First-principles data

## double perovskite Ca2CoWO6
r²SCAN+U results
phonon free energy at 50 K: 63 meV per atom
phonon free energy at 100 K: 62 meV per atom
phonon free energy at 200 K: 53 meV per atom
phonon free energy at 298 K: 36 meV per atom
phonon free energy at 600 K: -52 meV per atom
phonon free energy at 1000 K: -225 meV per atom

## Ni2ScTaO6 (space group R3, rhombohedral)
r²SCAN+U results
phonon free energy at 50 K: 67 meV per atom
phonon free energy at 100 K: 65 meV per atom
phonon free energy at 200 K: 58 meV per atom
phonon free energy at 298 K: 42 meV per atom
phonon free energy at 600 K: -40 meV per atom
phonon free energy at 1000 K: -205 meV per atom

## MAX-phase V2GeC
r²SCAN results
phonon free energy at 50 K: 61 meV per atom
phonon free energy at 100 K: 60 meV per atom
phonon free energy at 200 K: 51 meV per atom
phonon free energy at 298 K: 34 meV per atom
phonon free energy at 600 K: -55 meV per atom
phonon free energy at 1000 K: -229 meV per atom